[r2SCAN+U ΔSCF, scaled to measurement] Y2Be2SiO7 (#4): estimated energy of Ce³⁺'s lowest 4f-5d absorption = 3.23 eV